| Formula | Space group | Method | Remark | Result |
|---|---|---|---|---|
| AuAg₂Cu₃ | #42 | MACE-MPA-0 (machine-learned potential) | - | unit cell volume (Z = 4) 394.4 Å³; volume per atom 16.43 Å³ |
| CdSnS₂ | #166 | DFT (PBEsol) | - | unit cell volume (hexagonal axes, 24 atoms) 519.7 Å³ |
| LaAl | #194 | BEEF-vdW | - | unit cell volume (Z = 4) 216.0 Å³; volume per atom 27.00 Å³ |
| KNaC₂N₂ | #15 | DFT (LDA) | doubtful: it relaxed to a cell whose proportions differ from the given one's by over 8% | unit cell volume 407.5 Å³; number of formula units Z 4; volume per atom 16.98 Å³ |
| CuAgB2S4 | I-4 | DFT (PBEsol) | - | unit cell volume (Z = 2) 236.0 Å³ |
| PtNiCuRu | #44 | MACE-MPA-0 (machine-learned potential) | - | unit cell volume (Z = 4) 210.9 Å³ |
| PuI₃Br | #74 | r2SCAN+rVV10 | - | unit cell volume 838.8 Å³; number of atoms in the cell 20 |
| WMoO₆ | #26 | rev-vdW-DF2 | - | unit cell volume 203.6 Å³; number of atoms in the cell 16; volume per atom 12.73 Å³ |
| YLi₃ | #225 | rev-vdW-DF2 | - | unit cell volume (16 atoms) 375.2 Å³ |
| Ga2AlAs3 | P-3m1 | MS1 | - | unit cell volume 111.8 Å³; number of atoms in the cell 6 |
| Sc₂H₂FBr₃ | #156 | DFT (LDA) | - | unit cell volume (Z = 1) 124.1 Å³ |
| BaNi₂PAs | #107 | DFT (PBEsol) | - | unit cell volume (10 atoms) 186.6 Å³ |
| GdGaO₃ (gadolinium orthogallate) | #167 | SevenNet-0 (machine-learned potential) | - | unit cell volume (hexagonal axes) 346.8 Å³; number of formula units Z 6 |
| RuNiGeSi | #6 | SevenNet-0 (machine-learned potential) | - | unit cell volume (8 atoms) 109.9 Å³ |
| Na₂PtS₂ | #71 | OFR2 | - | unit cell volume 194.5 Å³; number of formula units Z 2 |
| CuGaGeSiP₄ | #82 | r2SCAN+rVV10 | - | unit cell volume (16 atoms) 299.4 Å³ |